Calculations on BaIr₂Ga₂B (P4/mmm) with DFT (r2SCAN) yield a unit cell volume (Z = 1) of 109.8 Å³ and a volume per atom of 18.30 Å³.
Calculations on HfZrTi₂O₈ (Imm2) with DFT (r2SCAN) yield a volume of the unit cell of 277.0 Å³, a number of atoms in the cell of 24 and a volume per atom of 11.54 Å³.